Computed values

## MgBe₂Te₃ (Imm2)
r²SCAN results
r2SCAN-calculated ε_inf: 6.28

## PrTa₃O₉ (P2₁/m)
r²SCAN results
r2SCAN-calculated ε_inf: 4.85

## Rb₂TiTe₃O₁₂ (R-3m)
r²SCAN results
r2SCAN-calculated ε_inf: 3.84

## AgHg₂GaS₄ (Pmn2₁)
r²SCAN results
r2SCAN-calculated ε_inf: 7.59

## PbSn₃O₈ (Immm)
r²SCAN results
r2SCAN-calculated ε_inf: 4.73

## GaAl₂N₃ (Cm)
r²SCAN results
r2SCAN-calculated ε_inf: 4.56